DFT results

K<sub>2</sub>TcI<sub>6</sub> in P2<sub>1</sub>/c by r2SCAN+rVV10 → elastic constant (C46) 1.9 GPa
YPSe<sub>3</sub>S in P-1 by r2SCAN+rVV10 → elastic constant (C11) 65.7 GPa, elastic constant (C12) 8.3 GPa, elastic constant (C13) 13.4 GPa, elastic constant (C22) 57.2 GPa, elastic constant (C23) 7.8 GPa, elastic constant (C33) 21.5 GPa